Calculated properties

HSE gives SrMoTeO6 in #149 a conventional cell volume (9 atoms) of 133.1 Å³ and a volume per atom of 14.78 Å³.

r²SCAN+D3 gives KEuGeS4 in #4 a conventional cell volume (Z = 2) of 357.7 Å³ and a volume per atom of 25.55 Å³.

GGA-PBE gives hexagonal CdTe a conventional cell volume of 145.1 Å³ and a number of atoms in the cell of 4.

DFT-LDA gives MgCdS2 in #166 a conventional cell volume (hexagonal axes) of 221.8 Å³ and a number of formula units Z of 3.

r²SCAN+U gives Li2CoCl4 in #65 a conventional cell volume of 267.3 Å³ and a number of atoms in the cell of 14.

MACE-MPA-0 (machine-learned potential) predicts that Pd4Sn in #43 has a conventional cell volume of 660.1 Å³ and a number of formula units Z of 8.

PET-OMAD-S (machine-learned potential) gives NbZr3 in Pmm2 a conventional cell volume of 82.68 Å³ and a number of formula units Z of 1.

GGA-PBEsol predicts that rock-salt ScAs in Fm-3m has a conventional cell volume (8 atoms) of 158.4 Å³.

r²SCAN predicts that HfNbCu in #129 has a conventional cell volume of 102.7 Å³ and a number of atoms in the cell of 6.

HSE06+D3(BJ) predicts that TeS2 in #5 has a conventional cell volume (Z = 2) of 151.3 Å³.

r²SCAN predicts that RuCu2H6 in #225 has a conventional cell volume of 245.5 Å³, a number of formula units Z of 4 and a volume per atom of 6.820 Å³.

r²SCAN+rVV10 gives Ag2CdSnSe2S2 in #7 a conventional cell volume (16 atoms) of 413.1 Å³ and a volume per atom of 25.82 Å³.

GGA-PBEsol predicts that In3Al2P2Bi3 in #160 has a conventional cell volume (hexagonal axes) of 906.2 Å³ and a number of atoms in the cell of 30.

rev-vdW-DF2 predicts that alpha-ZnCl2 has a conventional cell volume of 295.2 Å³ and a number of atoms in the cell of 12.

GGA-PBEsol predicts that NbZrV2Si4 in #25 has a conventional cell volume (8 atoms) of 118.7 Å³.

MACE-MPA-0 (machine-learned potential) predicts that LaSn2 in Cmmm has a conventional cell volume (Z = 4) of 348.3 Å³.

HSE predicts that Sr3Al2Cd4 in #12 has a conventional cell volume (18 atoms) of 515.6 Å³ and a volume per atom of 28.65 Å³.

r²SCAN+rVV10 gives YInSe3 in #160 a conventional cell volume (hexagonal axes, Z = 3) of 429.1 Å³.

SevenNet-l3i5 (machine-learned potential) predicts that CoGaAl in #131 has a conventional cell volume (Z = 2) of 88.96 Å³ and a volume per atom of 14.83 Å³.

r²SCAN gives CrNi8Si2 in Immm a conventional cell volume of 241.8 Å³, a number of atoms in the cell of 22 and a volume per atom of 10.99 Å³.

PET-OMat-S (machine-learned potential) gives Fe12Co3Ni in #221 a conventional cell volume (Z = 1) of 183.9 Å³ and a volume per atom of 11.49 Å³.

GGA-PBEsol gives Li2HfO3 in #71 a conventional cell volume of 116.3 Å³, a number of formula units Z of 2 and a volume per atom of 9.693 Å³.

PET-OMat-S+D3(BJ) (machine-learned potential) predicts that GeSi2O6 in #21 has a conventional cell volume (Z = 2) of 264.4 Å³ and a volume per atom of 14.69 Å³.

PBE+D3(BJ) predicts that Sn2Pt3Se10 in #164 has a conventional cell volume of 329.7 Å³ and a number of formula units Z of 1.